Within r2SCAN, monoclinic Hf2FeCo4Ni2 (C2) (remark: another spin order may be lower) is found to have a magnetic moment of 8.18 μB per formula unit.

WPt2Co (Cmcm) was studied in HSE06 (remark: another spin order may be lower), where its net magnetic moment equals 2.83 μB per formula unit.

Within r2SCAN, orthorhombic CaGeN2 (Pna2_1) is found to have a total spin moment of 0.00 μB per formula unit.

triclinic Pb2LaMo3O12 (P-1) was studied in r²SCAN+U (remark: the magnetic order is undecided), where its magnetic moment per formula unit equals 1.00 μB.

Within LDA, orthorhombic TaVSe5 (Pmc2_1) (remark: another spin order may be lower) is found to have a total magnetic moment per formula unit of 0.80 μB.

monoclinic copper trifluoride (CuF3) (C2/m) was studied in rev-vdW-DF2 (remark: other calculations of this phase find no net moment), where its total spin moment equals 2.0 μB per formula unit.

Within r2SCAN, inverse spinel magnesium orthostannate (Imma) is found to have a magnetic moment per formula unit of 0.00 μB.

tetradymite-type Sb2Te2Se (R-3m) was studied in optB86b-vdW, where its magnetic moment equals 0.00 μB/formula unit.

Within r²SCAN+D3(BJ), VBrCl (P3m1) (remark: not the ground state) is found to have a net moment per formula unit of 3.0 μB.

Within HSE06, tetragonal EuPd2Si2 (I4/mmm) (remark: in its own antiferromagnetic order) is found to have a total magnetic moment of 0.00 μB per formula unit.

Within PBE, SrCo2As2 (I4/mmm) (remark: other calculations of this phase find no net moment) is found to have a total spin moment per formula unit of 1.04 μB.

Within BEEF-vdW, B2 LuIr (Pm-3m) is found to have a total magnetic moment of 0.00 μB per formula unit.

Within r2SCAN, orthorhombic MnFe14Zn (Cmmm) is found to have a total magnetic moment of 40.18 μB/formula unit.

triclinic CaMg8Cd7O16 (P-1) was studied in r²SCANh, where its magnetic moment equals 0.00 μB per formula unit.

tetragonal SrNiRhGa2 (P4/nmm) was studied in LDA, where its magnetic moment equals 0.00 μB per formula unit.

trigonal TiFeAl (P-3m1) was studied in r2SCAN (remark: the magnetic order is undecided), where its magnetic moment per formula unit equals 0.00 μB.

Within B3PW91, rhombohedral LiNdSe2 (R-3m) (remark: other calculations of this phase find no net moment) is found to have a magnetic moment per formula unit of 3.0 μB.

Within r²SCAN+rVV10, Y4IrCl5 (C2/m) is found to have a total spin moment of 0.83 μB per formula unit.

Within r2SCAN, hexagonal Lu4AlN3 (P6_3/mmc) is found to have a magnetic moment per formula unit of 0.00 μB.

tetragonal CdMnO3 (I4/mcm) was studied in PBEsol, where its total spin moment equals 0.00 μB per formula unit.

PbFCl-type lanthanum oxide chloride was studied in r2SCAN, where its total magnetic moment per formula unit equals 0.00 μB.

Within OFR2, quaternary Heusler CrFeCoGa (F-43m) (remark: doubtful: the cells may be in different spin or electronic states, so their differences needn't come from the stated change) is found to have a net magnetic moment per f.u. of 6.91 Bohr magnetons.

Within PBEsol+SOC, monoclinic Sc2V2O7 (C2/m) is found to have a net moment per formula unit of 2.00 μB.

Within HSE06, tetragonal TlSrF3 (P4/nmm) is found to have a magnetic moment per formula unit of 0.00 μB.